Compound & Space group & Case & Functional & Result & measured \\
\hline
B2 PdAl & Pm-3m & element: Pd & r2SCAN, harmonic & first phonon band gap edge ratio from r2SCAN (upper/lower, 1 when there is no gap) 1.43; phonon zero-point energy computed with the r2SCAN functional 33.9 meV/atom; phonon entropy at 298 K calculated with r2SCAN 65.2 J/(mol K); mean vibration frequency of palladium atoms with the r²SCAN meta-GGA 106 cm⁻¹; r²SCAN average force constant of palladium 83 N/m; square root of the one-axis MSD of palladium atoms at 0 K calculated with the r²SCAN functional 0.041 Å & - \\
Mg3CoCl8 & R-3m & - & r2SCAN+U+rVV10 & C$_v$(50 K) 61 J/(mol K); C$_v$(100 K) 162 J/(mol K); C$_v$(200 K) 248 J/(mol K); C$_v$(298 K) 275 J/(mol K); C$_v$(600 K) 293 J/(mol K); C$_v$(1000 K) 296 J/(mol K) & - \\
natrolite (Na$_2$Al$_2$Si$_3$O$_{10}$·2H$_2$O) & - & - & DFT-r2SCAN & 50 K vibrational entropy 23 J/(mol K); 100 K vibrational entropy 90 J/(mol K); 200 K vibrational entropy 230 J/(mol K); 298 K vibrational entropy 352 J/(mol K); 600 K vibrational entropy 639 J/(mol K); 1000 K vibrational entropy 890 J/(mol K) & standard entropy = 359.73 J/(mol K) for Na2Al2Si3O10(H2O)2 (natrolite, 298.15 K) \\
(100)-oriented GeNNiSr surface & P4/nmm & 3.8 Å thin film & PBEsol+DMFT & Sommerfeld coefficient γ 2.932 mJ/(mol K²) & - \\
CFe$_6$Zn$_2$ & P4/mmm & - & DFT-r2SCAN & E above hull 87 meV/atom; energy of cohesion 4.21 eV/atom; D(E$_F$) 0.59 per eV per atom; Sommerfeld parameter γ from the bare DOS at E$_F$ 12.51 mJ/(mol K²); ρ 7.69 g cm⁻³ & - \\
Cu$_2$S$_4$Si & I-42m & same cell size and shape as Cu$_2$SiSe$_4$ & PBEsol+DMFT & Sommerfeld coefficient γ 22.512 mJ/(mol K²) & - \\
Hf16Nb17Ge15 & Cm & - & a learned potential, harmonic, on a structure that the potential relaxed and DFT didn't & upper-to-lower edge frequency ratio of the lowest phonon band gap (machine-learning potential, 1 if no gap) 1; vibrational zero-point energy calculated with a machine learning force field 31.8 meV/atom; vibrational entropy at 298 K by a learned potential 1570 J/(mol K) & - \\
Nb$_6$PdRh & Pm-3 & - & DFT-PBEsol & average linear thermal expansion coefficient at 300 K 6.219 10⁻⁶/K; heat-capacity-weighted average of the mode Grüneisen parameters at 300 K 1.634; C$_p$(300 K) 196.72 J/(mol K); entropy at 298.15 K 274.16 J/(mol K) & - \\
(100)-oriented Au$_2$RhSc surface & I-4m2 & 4.0 Å thin film & PBEsol+DMFT & Sommerfeld coefficient γ 3.800 mJ/(mol K²) & - \\
LiN$_3$Ti$_2$ & Immm & - & r2SCAN, quasi-harmonic to first order, at constant pressure, with the electrons' part, if any & C$_p$(300 K) from r2SCAN 112.2 J/(mol K) & - \\
TiNbAl2 & P4/mmm & - & DFT-r2SCAN & E above hull 0.0 meV/atom; energy of cohesion 5.00 eV/atom; D(E$_F$) 0.52 per eV per atom; Sommerfeld parameter γ from the bare DOS at E$_F$ 4.92 mJ/(mol K²); ρ 4.97 g cm⁻³ & - \\
V4Mo3Mn & P4/mmm & - & DFT-r2SCAN & E above hull 27 meV/atom; energy of cohesion 4.98 eV/atom; D(E$_F$) 0.59 per eV per atom; Sommerfeld parameter γ from the bare DOS at E$_F$ 11.12 mJ/(mol K²); ρ 8.05 g cm⁻³ & - \\
gallogermanate iodide sodalite (Ga$_3$Ge$_3$INa$_4$O$_{12}$) & - & - & DFT-r2SCAN & C$_v$(50 K) 99 J/(mol K); C$_v$(100 K) 221 J/(mol K); C$_v$(200 K) 363 J/(mol K); C$_v$(298 K) 439 J/(mol K); C$_v$(600 K) 527 J/(mol K); C$_v$(1000 K) 557 J/(mol K) & - \\
half-Heusler BiNiSc & - & - & PET-OMAD-S (machine-learned potential) & wavenumber of the lowest-lying optical phonon at the Brillouin zone centre (negative if imaginary) 175.2 cm⁻¹; average linear thermal expansion coefficient at 300 K 11.27 10⁻⁶/K; heat-capacity-weighted average of the mode Grüneisen parameters at 300 K 1.583; C$_p$(300 K) 71.88 J/(mol K); entropy at 298.15 K 102.12 J/(mol K) & - \\
Bi$_2$BrErO$_4$ & P4/mmm & - & DFT-r2SCAN & 50 K vibrational entropy 28.8 J/(mol K); 100 K vibrational entropy 80.0 J/(mol K); 200 K vibrational entropy 164.8 J/(mol K); 298 K vibrational entropy 228.8 J/(mol K); 600 K vibrational entropy 356.0 J/(mol K); 1000 K vibrational entropy 455.2 J/(mol K) & - \\
F$_6$LiNiSr & P-31c & - & r2SCAN+U & 50 K vibrational entropy 21.6 J/(mol K); 100 K vibrational entropy 65.7 J/(mol K); 200 K vibrational entropy 154.8 J/(mol K); 298 K vibrational entropy 225.0 J/(mol K); 600 K vibrational entropy 368.1 J/(mol K); 1000 K vibrational entropy 479.7 J/(mol K) & - \\